1. Ta25NaTe6Se4 in P4: r2SCAN+rVV10 unit cell volume 759.2 Å³, number of atoms in the cell 36
2. MoPd2Cu in Fmmm: PBEsol (remark: doubtful: it relaxed to a cell whose proportions differ from the given one's by over 8%) unit cell volume 222.0 Å³, number of atoms in the cell 16, volume per atom 13.88 Å³
3. Ag2Lu in I4/mmm: BLYP unit cell volume 131.2 Å³, number of formula units Z 2
4. SnRh5Ca2B2 in P4/mbm: r²SCAN unit cell volume 290.6 Å³, number of atoms in the cell 20
5. Mg32GeSi15 in Im-3m: r2SCANh unit cell volume 2032 Å³, number of formula units Z 2
6. ScB3N4 in Pmm2: PBE+D3(BJ) unit cell volume (Z = 1) 84.98 Å³
7. SbSe5 in P2/m: r2SCAN+SOC unit cell volume 152.8 Å³, number of formula units Z 1, volume per atom 25.47 Å³
8. γ′-Ni3Al in Pm-3m: r²SCAN unit cell volume 43.84 Å³, number of atoms in the cell 4
9. wurtzite CuH: vdW-DF2 unit cell volume 36.44 Å³, number of atoms in the cell 4, volume per atom 9.110 Å³
10. Al4SbAs3 in P-43m: r2SCAN+D3(BJ) unit cell volume 193.0 Å³, number of atoms in the cell 8
11. RbLiPdF6 in P312: PET-MAD-S 1.6 (machine-learned potential) unit cell volume 145.7 Å³, number of formula units Z 1, volume per atom 16.18 Å³
12. Rh2Te3O9 in Pnma: r²SCAN unit cell volume (Z = 4) 741.4 Å³
13. Sn2Zn3Rh2 in P63/mmc: r²SCAN unit cell volume (14 atoms) 243.7 Å³, volume per atom 17.41 Å³
14. CdHgMgS3 in Imm2: PBEsol unit cell volume (Z = 2) 289.8 Å³
15. Al4Sc3YSi4 in Cm: HSE06 unit cell volume (Z = 2) 427.4 Å³
16. alpha-SnSe: rVV10 unit cell volume 231.1 Å³, number of formula units Z 4